compound  space group  functional  result
VMo  P4/nmm  revTPSS  volume of the unit cell (4 atoms) 56.82 Å³
MgSn4Te5  I4/m  HSE06 hybrid DFT  volume of the unit cell 620.7 Å³; number of atoms in the cell 20; volume per atom 31.03 Å³
TaWN  P3m1  DFT (PBEsol)  volume of the unit cell 37.99 Å³; number of atoms in the cell 3
Ta2Nb7  C2/m  r2SCAN meta-GGA  volume of the unit cell (18 atoms) 324.5 Å³; volume per atom 18.03 Å³
Ca3MgF8  Pm-3m  PW91  volume of the unit cell (Z = 1) 154.9 Å³; volume per atom 12.91 Å³
MgFePd6  P4/mmm  EAM (force field)  volume of the unit cell (8 atoms) 120.2 Å³
K2YBiS4  P2/m  HSE06 hybrid DFT  volume of the unit cell 212.4 Å³; number of formula units Z 1; volume per atom 26.55 Å³
ScPt2Cu  P4/mmm  DFT (PBEsol)  volume of the unit cell 59.25 Å³; number of formula units Z 1; volume per atom 14.81 Å³
Ag3CuAl4  P4/mmm  r²SCAN+rVV10  volume of the unit cell 124.1 Å³; number of atoms in the cell 8
pyrite-type PdSe2  -  SevenNet-l3i5 (machine-learned potential)  volume of the unit cell 246.3 Å³; number of formula units Z 4
half-Heusler DyNiSb  -  DFT (PBE)  volume of the unit cell 256.6 Å³; number of formula units Z 4
PtZnCo7  Imm2  PET-OMat-S (machine-learned potential)  volume of the unit cell (Z = 2) 211.9 Å³